C2/m Ga2O3(100) on Fd-3m Si(100); r2SCAN+rVV10; work of separation 1.10 J/m²; shortest distance across 1.64 Å; interface dipole -0.32 eV
Fm-3m ThGe(100) on P6/mmm NbB2(0001), fit 3; r2SCAN+rVV10; work of separation 3.29 J/m²; shortest distance across 2.62 Å; contact potential -0.810 eV
GaSe(0001) [P6$_3$/mmc] covered by hexagonal SrAg$_5$(0001); r2SCAN+rVV10 (remark: this method failed a lab check: work of separation); work of separation 0.521 J/m²
hexagonal Yb$_3$Si$_5$(10$\bar{1}$0) covered by trigonal Ta$_2$C(0001); r2SCAN+rVV10; work of separation 3.88 J/m²; shortest distance across 2.51 Å